First-principles data

Cu2NiGeS4 (No. 42) by r2SCAN (remark: doubtful; other calculations of this phase find no net moment) -> magnetic moment 1.56 μB/formula unit
CoNi14In (No. 38) by r2SCAN -> magnetic moment 11.01 μB/formula unit
MoWAu10 (No. 12) by r2SCAN (remark: another spin order may be lower) -> magnetic moment 1.15 μB/formula unit
Mg6MnO8 (Fm-3m) by r2SCAN+U -> magnetic moment 0.00 μB/formula unit